Simulation summary

Au [Fm-3m] was studied in DFT-r2SCAN, where its unit cell volume (4 atoms) equals 70.16 Å³ and its volume per atom equals 17.54 Å³.
ScCuTl2Cl6 [No. 146] was studied in r2SCAN+rVV10, where its cell volume V (hexagonal axes) equals 756.0 Å³ and its number of atoms in the cell equals 30.
In4PAsSb2 [I-4] was studied in PET-MAD-S 1.6 (machine-learned potential), where its unit-cell volume equals 491.3 Å³, its number of formula units Z equals 2 and its volume per atom equals 30.70 Å³.
Within DFT-HSE06, ordered Na0.5Li0.5O [No. 8] is found to have a volume of the unit cell (8 atoms) of 82.15 Å³.
ordered Cd0.6Hg0.4Se [No. 160] was studied in DFT-HSE06, where its unit cell volume (hexagonal axes) equals 875.6 Å³ and its number of atoms in the cell equals 30.
Within DFT-r2SCAN, Ag5SbTe4 [C2/m] is found to have a volume of the conventional unit cell (Z = 2) of 525.8 Å³.
WTi3C4 [No. 139] was studied in DFT-r2SCAN, where its unit-cell volume (16 atoms) equals 161.6 Å³.
Ti2O3 [C2] was studied in r2SCAN+U, where its conventional cell volume (20 atoms) equals 216.4 Å³.